* monoclinic LiAlP2S6 [C2/c, #15]: r2SCAN+rVV10 C11 89.4 GPa, C12 20.0 GPa, C13 6.7 GPa, C22 106 GPa, C23 5.4 GPa, C33 26.7 GPa
* hexagonal Ti4GeN3 [P6_3/mmc, #194]: r2SCAN calculated band gap E_g 0.0 eV
* amorphous Hf0.8Al0.2O1.16N0.5 on InGaAs2: dielectric-dependent PBE0 (remark: a learned potential made the glass; this method failed its lab check) calculated insulator bandgap E_g 4.319 eV
* monoclinic MgPtAu2O4 [P2/m, #10], conduction-band electrons: r2SCAN + spin-orbit coupling (remark: The undoped crystal's own electrons and holes change the coefficient by 10 μV/K or more up to 10¹⁹ per cm³ at 300 K, up to 10²⁰ at 600 K and up to 10²⁰ at 900 K, and the second set's often at heavier doping and lower temperature too. Those values, of which some even have their sign reversed, hang on the gap, and on giving electrons and holes the same relaxation time. r2SCAN usually makes a gap too narrow. HSE06 gives these bands a gap of 0.75 eV) Seebeck coefficient at 300 K and a carrier concentration of 1e+18 cm⁻³ 9 uV/K, Seebeck coefficient at 300 K and a carrier concentration of 1e+19 cm⁻³ -254 uV/K, Seebeck coefficient at 300 K and a carrier concentration of 1e+20 cm⁻³ -156 uV/K, Seebeck coefficient at 300 K and a carrier concentration of 1e+21 cm⁻³ -53 uV/K
* triclinic C22H10O4 [P-1, #2]: HSE06 calculated band gap E_g 2.7 eV
* orthorhombic La2FePdGe4 [Amm2, #38], collinear AFM, moments changing sign from one (100) plane to the next: PBEsol calculated band gap E_g 0.0 eV
* cubic Cu7Sn [Fm-3m, #225]: r2SCAN mean atomic volume 13 Å3/atom
* tetragonal CsI2 [I4/mmm, #139]: r2SCAN E_g (r2SCAN, no SOC) 1.75 eV
* orthorhombic Pd5Te [Cmmm, #65]: HSE06 calculated band gap E_g 0.0 eV; vs measured: Pd5Te (phase not stated): band gap 0 eV (a metal, no gap)
* tetragonal MgCdSi2P4 [I-4, #82], neutral Cd vacancy (V_Cd), Cd-rich conditions: r2SCAN defect formation enthalpy ΔH_f 3.4 eV
* monoclinic Cs2NaLi3As2 [Pm, #6]: r2SCAN+rVV10 effective hole mass parallel to b 0.30 m0, effective hole mass along the crystallographic c axis 1.4 m0, m_h* along a 49 m0
* hexagonal ZrWN2 [P-6m2, #187]: HSE06 (remark: doubtful: it includes the strain energy of another functional's geometry) ΔE_f -0.7 eV atom⁻¹
* triclinic AmCl5 [P-1, #2]: r2SCAN+rVV10 conduction-band effective mass at 23° from [011] 1.9 m0, conduction-band effective mass at 10° from [01−1] 3.8 m0, m_e* at 12° from the (100) plane normal 4.7 m0
* CrAsSe [P213]: r2SCAN modulus of rigidity 60.8 GPa, elastic modulus (E) 149 GPa, Poisson's ratio ν 0.22, density 5.95 g/cc, bulk modulus (K) 89.2 GPa, universal anisotropy index (5G_V/G_R + K_V/K_R − 6) 0.13
* monoclinic PuP2O6F2 [C2/m, #12]: r2SCAN+rVV10 magnetic moment 0.4 Bohr magnetons per atom
* NbNiP8 [P-31c]: r2SCAN magnetic moment 0.1 Bohr magnetons per atom
* Sc4Co [I41/amd]: r2SCAN density of states at the Fermi level 1.02 per eV per atom
* MnFe4W3O16 [C2]: r2SCAN+U ΔE_f -2.0 eV atom⁻¹
* monoclinic LiBa2ReN4 [P2_1/m, #11], native Ba interstitial (Ba_i): HSE06 (remark: further charges may be stable) transition level ε(+1/+2) measured from the VBM 2.61 eV, transition level ε(+1/+2) measured down from the CBM 0.21 eV, transition level ε(0/+1) measured from the VBM 2.77 eV, transition level ε(0/+1) measured down from the CBM 0.05 eV
* CuZn2AlS4 [I-42m], S vacancy, in the growth that favours it most: r2SCAN with HSE06 band edges energy of formation for net charge +2 with the electron chemical potential at the VBM 0.72 eV, energy of formation for net charge +1 with the electron chemical potential at the VBM 1.92 eV, energy of formation for net charge 0 with the electron chemical potential at the VBM 2.53 eV, energy of formation for net charge -1 with the electron chemical potential at the VBM 4.89 eV, energy of formation for net charge -2 with the electron chemical potential at the VBM 7.82 eV
* rhombohedral Lu2Zn17 [R-3m, #166]: r2SCAN position of the reflectivity dip 580 nm, minimum reflectance of the dip 59 %
* NiAl (110)/CaTiO3 (100) (orthorhombic perovskite structure): r2SCAN+rVV10 with HSE06 band edges electron injection barrier 0.09 eV
* C16H18N2Zn [P-1]: r2SCAN+rVV10 mean atomic volume 9 Å3/atom
* BaPd2In [P63/mmc]: r2SCAN principal EFG component V_zz at the Ba site -14.1 ×10²¹ V/m², EFG asymmetry (Ba) 0.00, magnitude of C_Q(Ba) 80.3 MHz, highest Ba NQR frequency 40.1 MHz, principal EFG component V_zz at the Pd site 9.07 ×10²¹ V/m², EFG asymmetry (Pd) 0.00
* La2RuFeSi4 [Amm2]: PBEsol+DMFT maximum long-time d-shell magnetic moment in the paramagnetic phase 0.402 Bohr magnetons, max. d-shell μ_inst 1.757 Bohr magnetons, quasiparticle mass enhancement factor m*/m_b 1.238
* cubic LiZrPdAl [F-43m, #216]: r2SCAN calculated band gap E_g 0.9 eV
* orthorhombic Ca3ZnAl [Cmcm, #63]: r2SCAN ΔE_f -0.2 eV atom⁻¹
* monoclinic Sr2Mg(BO3)2 [C2/m, #12], (0 0 1) surface plane, terminated by Sr over 2 O, from the bulk band edges: r2SCAN valence band maximum below the vacuum level 4.3 eV
* orthorhombic Nb3NiC [Cmcm, #63]: r2SCAN ρλ figure of merit along the worst transport axis 24.2 ×10⁻¹⁶ Ω m²
* cubic CrFe4Pd [F-43m, #216]: r2SCAN + spin-orbit coupling magnetic polarization J (spin only) 1.08 T
* orthorhombic TaNbP2 [Pmm2, #25], -1.5% (010) biaxial strain: r2SCAN longest Ta bond length in the first coordination shell 2.529 angstrom, relative change in the (010) interplanar spacing 1.244 %
* HfO2-ZrO2-SiO2 glass (molar ratio 52:31:17): r2SCAN+rVV10 (remark: a learned potential made the glass) harmonic specific heat at 500 K 0.415 kJ/(kg K), harmonic specific heat at 600 K 0.431 kJ/(kg K)